[DFT-r2SCAN] NaSbP2Se6 (space group R3, rhombohedral): total magnetic moment = 0.00 μB per formula unit
[DFT-r2SCAN] FeTcF6 (space group R-3): magnetic moment = 0.00 μB/formula unit
[DFT-PBEsol] hafnium cobalt nickel silicide Hf2CoNiSi2 (space group R3m, rhombohedral) (remark: another spin order may be lower): net magnetic moment = 0.61 μB per formula unit
[r2SCANh] zinc-blende GaAs (space group F-43m, cubic): total spin moment = 0.00 μB per formula unit